Computed values

According to DFT (r2SCAN), Cd2Rb3CsGe2 [Pm] has a field gradient Vzz (Cs) of -5.02 ×10²¹ V/m², a field gradient's asymmetry (Cs) of 0.16, a quadrupole coupling size (Cs) of 0.416 MHz, a highest NQR line (Cs) of 0.089 MHz, a field gradient Vzz (Cd) of -26.3 ×10²¹ V/m² and a field gradient's asymmetry (Cd) of 0.25.
At the DFT (r2SCAN) level, Ag3NiY2 [Pmm2] shows an interband ε2 (3 eV) of 6.9 and an interband ε2 (5 eV) of 4.4.
According to DFT (r2SCAN), Zr2Be2Zn [Cmmm] has a states at the Fermi level per eV per atom of its element (Zr 4d) of 0.84 and a states at the Fermi level per eV per atom of its element (Zn 3d) of 0.020.
According to DFT (r2SCAN), Mg4Ag2Au [R-3m] has a mean Bader charge (Mg) of 1.51 e, a mean Bader charge (Ag) of -1.95 e and a mean Bader charge (Au) of -2.16 e.
According to HSE06 with spin–orbit coupling, In0.5Ga0.5P/AlAs on GaAs(110) has an electron barrier from the first layer into the second of -0.060 eV, a hole barrier from the first layer into the second of 0.084 eV, a calculated first layer's gap of 1.945 eV and a calculated second layer's gap of 1.969 eV.
According to r²SCAN+U+rVV10, a (331)-oriented spinel Rh2MnO4 surface has a surface energy of 2.03 J/m².
At the DFT (r2SCAN) level, NaRbSO4 [P31c] shows a volume of 17.1 Å³ per atom.
According to DFT (r2SCAN), Bi2Sb4SeTe8 [Cm] (+1.2% biaxial strain in the (001) plane) has a calculated smallest direct gap of 0.393 eV.
According to DFT (r2SCAN), HfCuInSe3 [Cmcm] has a mean electron mass of 0.48 electron masses.
At the DFT (r2SCAN) level, V5Ta [Cmmm] shows a density of 8.551 g/cm³, a mean distance to the nearest neighbour of 2.582 Å, a lattice constant a of 4.338 Å, a lattice constant b of 9.184 Å, a lattice constant c of 4.246 Å and a mean distance from the V site to its 8 nearest neighbours of 2.630 Å.
At the DFT (r2SCAN) level, Sr4PdCu3 [Pmm2] shows a permittivity at 633 nm (ε1) of -7.1 and a permittivity at 633 nm (ε2) of 12.
At the DFT (r2SCAN) level, Cu2PdLa5 [I4/mcm] shows a volume of 27.7 Å³ per atom.